Computed values

Task: estimate the r²SCAN result for Y2Zr3N6 (C2/m).
Answer: density 5.72 g/cm³, energy above competing phases 62 meV/atom and cohesive energy 6.74 eV/atom

Task: estimate the an optimally tuned hybrid (PBE-based) result for As2 S1 Te2 (R3̄m).
Answer: tuned share of exact exchange at short range 17.2 % and spread of the Wannier function that it's tuned on 4.74 Å²